First-principles data

- Sn2CuPd (P-3m1): r²SCAN unit cell volume 77.30 Å³, number of atoms in the cell 4
- Pt5Nb4Ge5 (I-4): r²SCAN unit cell volume 540.7 Å³, number of atoms in the cell 28, volume per atom 19.31 Å³
- NaPbLaI3Br3 (P3): GGA-PBE unit cell volume (9 atoms) 367.4 Å³
- CuGaTe2 (copper gallium ditelluride) (Pm): rev-vdW-DF2 unit cell volume (4 atoms) 103.3 Å³
- VGeH (P-6m2): AM05 unit cell volume (Z = 1) 30.94 Å³
- AlIn4AsSb4 (R-3m): PET-OMAD-S (machine-learned potential) unit cell volume (hexagonal axes) 766.4 Å³, number of formula units Z 3
- ordered Hf0.25Ti0.75C (C2/m): r²SCAN unit cell volume 172.4 Å³, number of atoms in the cell 16
- Cd2SSe (P4/mmm): optB88-vdW unit cell volume 90.57 Å³, number of atoms in the cell 4, volume per atom 22.64 Å³
- VTlCs2Se4 (I-42m): r²SCAN+rVV10 unit cell volume (16 atoms) 552.3 Å³, volume per atom 34.52 Å³
- LuH2S2Cl (P21/m): r²SCAN unit cell volume 217.7 Å³, number of formula units Z 2
- Cs6SbTe5O11F7 (P-1): r²SCAN+rVV10 unit cell volume (60 atoms) 1282 Å³, volume per atom 21.36 Å³
- AlY3O6 (Cmc21): r²SCAN+rVV10 unit cell volume (40 atoms) 517.6 Å³, volume per atom 12.94 Å³
- Ni2PtCoGe2 (P4mm): PET-OMat-S (machine-learned potential) unit cell volume (6 atoms) 79.01 Å³
- MgMnOS (Cm): CHGNet 0.3.0 (machine-learned potential) unit cell volume (Z = 2) 114.6 Å³, volume per atom 14.32 Å³
- Ti5TaC3N3 (P4mm): GGA-PBEsol unit cell volume 117.8 Å³, number of atoms in the cell 12
- C3H9Br2ISe (C2/c): HSE unit cell volume (Z = 8) 2240 Å³
- MoTiS2Te2 (P3m1): r²SCAN+D3(BJ)-ATM unit cell volume 135.4 Å³, number of atoms in the cell 6, volume per atom 22.57 Å³
- CsBaSb (Pnma): r²SCAN+rVV10 unit cell volume 566.8 Å³, number of atoms in the cell 12
- CdNa2GeSe4 (I-4): vdW-DF3-opt1 unit cell volume 442.5 Å³, number of formula units Z 2
- NiPt2Fe (P4/mmm): EAM (force field) unit cell volume 50.82 Å³, number of atoms in the cell 4
- Ba2O (P4/nmm): PBEsol+D3(BJ) unit cell volume 219.9 Å³, number of formula units Z 2
- BiCa4Se2I (I4/mmm): vdW-DF-cx unit cell volume (16 atoms) 471.3 Å³, volume per atom 29.45 Å³
- Mo6AlSi (P4/mmm): PET-OMAD-S (machine-learned potential) unit cell volume (8 atoms) 118.9 Å³, volume per atom 14.86 Å³
- Ir2AsO5 (Immm): r²SCAN+rVV10 unit cell volume 342.4 Å³, number of formula units Z 4